DFT results

## Mg<sub>2</sub>RhPt intermetallic (Fm-3m)
r2SCAN results
unit cell volume: 239.5 Å³
number of atoms in the cell: 16
volume per atom: 14.97 Å³

## lead manganese bromide PbMnBr<sub>6</sub> (P-31m)
r2SCAN+U+rVV10 results
unit-cell volume (Z = 1): 265.3 Å³

## MnPdNiGa (I-4m2)
PET-OMat-S (machine-learned potential) results
cell volume: 107.6 Å³
number of atoms in the cell: 8
volume per atom: 13.46 Å³

## Cd<sub>4</sub>HgSeTe<sub>4</sub> (P1)
r2SCAN results
cell volume (10 atoms): 339.8 Å³
volume per atom: 33.98 Å³

## ZrCuAl (P-62m)
HSE06 results
unit-cell volume (Z = 3): 149.4 Å³

## hafnium zirconium sulfide Hf<sub>3</sub>ZrS<sub>8</sub> (R-3m)
rev-vdW-DF2 results
volume of the conventional unit cell (hexagonal axes): 816.1 Å³
number of atoms in the cell: 36
volume per atom: 22.67 Å³

## thortveitite-type calcium pyroarsenate (C2/m)
r2SCAN results
cell volume V: 316.8 Å³
number of formula units Z: 2

## Y3Ag4Ge4 (Immm)
r2SCAN results
conventional cell volume: 442.4 Å³
number of atoms in the cell: 22

## monoclinic CuMnO<sub>2</sub>
HSE06+D3 results
conventional cell volume: 90.24 Å³
number of formula units Z: 2

## indium carbide In<sub>3</sub>C<sub>2</sub> (P-3m1)
r2SCAN results
unit cell volume: 177.9 Å³
number of formula units Z: 2
volume per atom: 17.79 Å³

## Li<sub>2</sub>O<sub>8</sub>Pd<sub>3</sub>Se (R-3m)
r2SCAN+rVV10 results
unit cell volume (hexagonal axes, Z = 3): 473.4 Å³

## wurtz-stannite AgCd<sub>2</sub>GaSe<sub>4</sub>
r2SCAN+D4 results
unit cell volume: 424.6 Å³
number of atoms in the cell: 16

## beta1-trinickel silicide
GFN1-xTB (tight binding) results
unit cell volume: 50.63 Å³
number of formula units Z: 1
volume per atom: 12.66 Å³

## lead titanium zirconium oxide Pb<sub>3</sub>Ti<sub>2</sub>ZrO<sub>9</sub> (P4/mmm)
revPBE results
cell volume V (15 atoms): 202.1 Å³
volume per atom: 13.48 Å³

## cadmium magnesium sulfide CdMg<sub>3</sub>S<sub>4</sub> (Pmm2)
SevenNet-0 (machine-learned potential) results
unit cell volume (8 atoms): 190.7 Å³

## delafossite silver cobalt oxide (R-3m)
SevenNet-0 (machine-learned potential) results
unit cell volume (hexagonal axes): 130.3 Å³
number of formula units Z: 3

## lithium zinc nitride Li<sub>13</sub>Zn<sub>11</sub>N<sub>12</sub> (P1)
r2SCAN results
cell volume: 345.2 Å³
number of atoms in the cell: 36
volume per atom: 9.590 Å³

## BiIn2O5 (P1)
r2SCAN+rVV10 results
unit cell volume (16 atoms): 216.3 Å³

## Ti<sub>2</sub>Ru<sub>3</sub>Al intermetallic (Cmmm)
SevenNet-l3i5 (machine-learned potential) results
unit cell volume (12 atoms): 171.8 Å³

## Y3TiAl2O9 (P-3m1)
r2SCAN results
volume of the conventional unit cell (Z = 1): 157.8 Å³

## magnesium orthotellurate (Mg<sub>3</sub>TeO<sub>6</sub>) (R-3)
r2SCAN results
conventional cell volume (hexagonal axes, 60 atoms): 657.0 Å³
volume per atom: 10.95 Å³

## HfAuGa intermetallic (P6<sub>3</sub>mc)
r2SCAN results
unit cell volume (6 atoms): 109.0 Å³

## Pb3Sn2SeTe4 (I4mm)
PET-OMAD-S (machine-learned potential) results
unit-cell volume (Z = 2): 630.5 Å³

## Zr<sub>2</sub>Au<sub>2</sub>Al<sub>3</sub>Ga intermetallic (Fmmm)
PBEsol results
unit cell volume: 547.2 Å³
number of atoms in the cell: 32
volume per atom: 17.10 Å³

## barium bismuth niobium oxide Ba<sub>2</sub>BiNbO<sub>6</sub> (Pmm2)
MACE-MPA-0 (machine-learned potential) results
unit-cell volume: 182.3 Å³
number of formula units Z: 1

## hafnium osmium germanide Hf<sub>4</sub>Os<sub>7</sub>Ge<sub>6</sub> (Im-3m)
r2SCAN results
unit-cell volume: 538.6 Å³
number of formula units Z: 2

## AuBr<sub>2</sub>CsI (Fmmm)
PBEsol results
remark: doubtful
conventional cell volume: 1403 Å³
number of atoms in the cell: 40

## AsO<sub>4</sub>W (P-1)
r2SCAN+rVV10 results
unit cell volume: 1075 Å³
number of formula units Z: 12

## Cr<sub>2</sub>Hf<sub>2</sub>N<sub>6</sub>NbTa (C2)
PBEsol results
volume of the unit cell (24 atoms): 246.0 Å³

## rubidium vanadium fluoride Rb<sub>3</sub>VF<sub>7</sub> (P4/mbm)
PBE+U results
cell volume (22 atoms): 414.0 Å³
volume per atom: 18.82 Å³

## Ag2CuMg (Pmm2)
HSE06 results
cell volume V (4 atoms): 66.42 Å³
volume per atom: 16.61 Å³

## ScTaGeH (I4/mmm)
PBEsol results
unit cell volume: 224.2 Å³
number of atoms in the cell: 16
volume per atom: 14.01 Å³